Calculated properties

crystal; space group; system; method; result
zinc silicon nitride; R-3m, rhombohedral; -; GGA-PBEsol; "hole effective mass mh* harmonically averaged over directions 0.667 m₀; Hill-averaged shear modulus GH 126.8 GPa; Young's modulus (Voigt–Reuss–Hill average) 325.6 GPa; second-order elastic constant C11 543.8 GPa; second-order elastic constant C12 132.1 GPa"
lead hexafluorozirconate; Cmme, orthorhombic; (110) slab, 15.6 Å film; GGA-PBEsol; surface energy per unit area 0.3 J m-2
CaMg2Au8; C2/m, monoclinic; -; r²SCAN; incompressibility 105 GPa
Hf6VRh5; Pmmn, orthorhombic; -; r²SCAN; "minimum Hf–Rh interatomic distance 2.65 Å; minimum Hf–V interatomic distance 2.84 Å"